{"formula": "Nb2SeTe3", "sg": "P3m1", "xc": "rev-vdW-DF2", "unit cell volume [Å³]": 160.1, "number of formula units Z": 1}
{"formula": "KBeAlF6", "sg": "C2", "xc": "r2SCAN+rVV10", "unit cell volume (18 atoms) [Å³]": 233.3}
{"formula": "SiS2-type BeCl2", "xc": "SevenNet-0+D3(BJ) (machine-learned potential)", "unit cell volume [Å³]": 264.2, "number of atoms in the cell": 12}
{"formula": "AuTlSe2", "sg": "I-4m2", "xc": "PET-MAD-S 1.6 (machine-learned potential)", "unit cell volume (8 atoms) [Å³]": 204.5}